Computed values

A Sm substitutional on Zn (Sm_Zn) in monoclinic ZnWO4 was studied in r²SCAN with HSE06 band edges (remark: further charges may be stable), where its ZPL for capture of a valence-band hole (initial charge state 0) equals 3.92 eV, its reorganisation energy λ for hole capture by a centre of charge 0 equals 0.69 eV, its mean phonon energy of the q → q + 1 hole-capture transition with q = 0 equals 81 meV, its lower limit of the Huang-Rhys parameter for hole capture at q = 0 equals 8.5, its crossing-point barrier for nonradiative multiphonon hole capture by the center in charge state 0 equals 3.78 eV and its photoluminescence peak energy for radiative recombination of a valence-band hole with the defect in charge state 0 equals 3.23 eV.
Within r²SCAN, MgZnIn2 (space group R3m) is found to have a dNN(Mg–Zn) of 2.81 Å, a dNN(Zn–In) of 2.87 Å and a dNN(Mg–In) of 3.09 Å.